First-principles data

When SnGeSi2 (I-42d) is calculated with DFT-HSE06, the lattice thermal conductivity along the a axis at 300 K from the Boltzmann transport equation with HSE06 is 59.10 W m⁻¹ K⁻¹, the HSE06 phonon thermal conductivity in the b direction at 300 K from Boltzmann transport theory is 59.10 W m⁻¹ K⁻¹, the κ_L,c (300 K, BTE, HSE06) is 52.78 W m⁻¹ K⁻¹, the Λ at κ_cum/κ_L = 0.5 (HSE06 phonon BTE, 300 K) is 717.3 nm, the orientation-averaged phonon thermal conductivity at 300 K excluding phonon-isotope scattering (BTE with the HSE06 hybrid functional) is 73.00 W m⁻¹ K⁻¹ and the four-phonon scattering rate normalized to the total rate for heat-carrying phonons at 300 K (BTE at the HSE06 level) is 9.6 %.